DFT results

compound; space group; method; result
Mn3ZnC; Pm-3m; r2SCAN; "volume of the unit cell 62.66 Å³; number of atoms in the cell 5"
rhombohedral HgS; No. 160; r2SCAN; "cell volume V (hexagonal axes) 469.0 Å³; number of atoms in the cell 18"